TiV5W4 (No. 123); DFT-r2SCAN; reflectance at a wavelength of 450 nm 53 %; reflectance at a wavelength of 550 nm 54 %; reflectance at a wavelength of 633 nm 54 %; reflectance at a wavelength of 650 nm 54 %
Ir2ZnB (Cmcm); DFT-r2SCAN; reflectance at a wavelength of 450 nm 46 %; reflectance at a wavelength of 550 nm 49 %; reflectance at a wavelength of 633 nm 44 %; reflectance at a wavelength of 650 nm 44 %